First-principles data

With r²SCAN, we obtain for PdCrO4 (No. 15) an average Bader charge of Pd of 1.14 e, an average Bader charge of Cr of 2.18 e and an average Bader charge of O of -0.83 e. With r²SCAN, we obtain for Sr2Pd4CuAs3 (No. 115) an average Bader charge of Sr of 1.43 e, an average Bader charge of Pd of -0.43 e, an average Bader charge of Cu of 0.05 e and an average Bader charge of As of -0.40 e. With WC, we obtain for Hf2FeN (No. 194) a near-Fermi-level density of states (DOS, window half-width ≈ 0.2 eV) of 0.428 states/eV per atom, a near-EF spin polarization of -2.01 % and a largest on-site spin moment of 1.004 μB. Calculations on GaCr4Se8 (No. 216) with HSE yield a calculated band gap Eg of 0.0 eV. Calculations on BaAuGa3 (No. 107) with r²SCAN yield a Ga 4p electron count per atom (filled states) of 2.3 and an occupied Ga 4p band center relative to the Fermi level of -3.00 eV. Calculations on Fm-3m RbBr(100) on F-43m GaP(100) with r2SCAN+rVV10 with HSE06 band edges yield a valence band offset of RbBr with respect to GaP of -2.39 eV and a conduction band offset of RbBr with respect to GaP of 0.76 eV. With HSE06+D3, we obtain for tetradymite-type Sb2Te2Se a ΔEf of -0.2 eV/atom. With r²SCAN, we obtain for Cu2In3Bi2 (C2/m) (on the lattice of Cu2In3Sn2) a near-Fermi-level density of states (DOS, window half-width ≈ 0.2 eV) of 0.335 states/eV per atom. With r2SCAN with HSE06 band edges, we obtain for the point defect V_N in P4ON6 (No. 58) (site 8h at 0.18 0.88 0.3, in equilibrium with the phases into which the crystal would decompose) (remark: further charges may be stable) a defect formation energy ΔHD,q (q = +1, EF = EV) of 0.02 eV, a defect formation energy ΔHD,q (q = 0, EF = EV) of 2.06 eV, a defect formation energy ΔHD,q (q = -1, EF = EV) of 4.99 eV, a defect formation energy ΔHD,q (q = -2, EF = EV) of 10.19 eV and a defect formation energy ΔHD,q (q = -3, EF = EV) of 15.54 eV. Calculations on YScCr2B8 (No. 10) with r²SCAN yield a Fermi-level DOS projected onto Y 4d orbitals (per eV per Y atom) of 0.076, a Fermi-level DOS projected onto Sc 3d orbitals (per eV per Sc atom) of 0.096, a Fermi-level DOS projected onto Cr 3d orbitals (per eV per Cr atom) of 0.10 and a Fermi-level DOS projected onto B 2p orbitals (per eV per B atom) of 0.012. With r²SCAN, we obtain for Y3Rh4In (No. 166) a Fermi-level DOS projected onto Y 4d orbitals (per eV per Y atom) of 0.31, a Fermi-level DOS projected onto Rh 4d orbitals (per eV per Rh atom) of 0.33, a Fermi-level DOS projected onto In 5s orbitals (per eV per In atom) of 0.030 and a Fermi-level DOS projected onto In 5p orbitals (per eV per In atom) of 0.31. Calculations on AgCuCdSiSe4 (No. 82) with HSE06+D3 yield a calculated smallest valence-to-conduction band separation at the same k-point of 1.54 eV, a calculated Eg (with SOC) of 1.47 eV, a mass density of 5.64 g/cm^3 and a decomposition energy (negative if stable) of 15 meV per atom. With GGA-PBEsol, we obtain for SrI2 (strontium diiodide) (No. 189) a calculated Eg (direct) of 2.979 eV. With r2SCAN+rVV10, we obtain for ordered Mg0.2Zn0.8Se (No. 82) a mass density of 4.89 g/cm^3, a decomposition energy (negative if stable) of 13 meV per atom and a cohesion energy of 3.15 eV/atom. Calculations on Hf2Co3Ge (No. 194) with HSE yield a near-Fermi-level density of states (DOS, window half-width ≈ 0.4 eV) of 0.494 states/eV per atom. With r2SCAN with HSE06 band edges, we obtain for Al on Mg's site in Mg6TiO8 (Fm-3m) a number of singly occupied orbitals in the +1 charge state of 0.00 and a number of singly occupied orbitals in the 0 charge state of 1.